According to r2SCAN, intermetallic Sr2Pd3Ga4Sn (space group P-4m2) has a Re ε_r at 633 nm wavelength of -7.2 and an ε″(633 nm) of 15. According to r2SCAN, Y2CuAl8 (space group P4/mmm) has a Re ε_r at 633 nm wavelength of 6.3 and an ε″(633 nm) of 26. At the r2SCAN level, Ba2Ag12Al5 (space group R-3m) shows a Re ε_r at 633 nm wavelength of -11 and an ε″(633 nm) of 14. At the r2SCAN level, Ba2Pt6InGe (space group C2/m) shows a Re ε_r at 633 nm wavelength of 3.1 and an ε″(633 nm) of 20. According to r2SCAN, CmCuZnP2 (space group P3m1) has a Re ε_r at 633 nm wavelength of 14 and an ε″(633 nm) of 15. According to r2SCAN, intermetallic MgNi4In (space group F-43m) has a Re ε_r at 633 nm wavelength of -13 and an ε″(633 nm) of 16. At the r2SCAN level, intermetallic ScPt5 (space group P-62m) shows a Re ε_r at 633 nm wavelength of -12 and an ε″(633 nm) of 21. At the r2SCAN level, MgW4Ir5 (space group P4/mmm) shows a Re ε_r at 633 nm wavelength of 5.2 and an ε″(633 nm) of 30.